First-principles data

* monoclinic Sb$_3$GaP$_4$ (#6): DFT-PBEsol unit cell volume 199.0 Å³, number of atoms in the cell 8, volume per atom 24.87 Å³
* RbY2Cl7 (Cmmm): DFT-r2SCAN unit cell volume (Z = 2) 606.6 Å³, volume per atom 30.33 Å³